Calculated properties

Within PBEsol, GaIn2Lu2N5 (R-3m) (remark: doubtful) is found to have a mean electronic dielectric constant ε∞ of 9.493 and a long-wavelength index of refraction (isotropic average) of 3.081.

Ru3Ni3Co2 (Immm) was studied in PBEsol, where its computed bandgap energy equals 0.00 eV.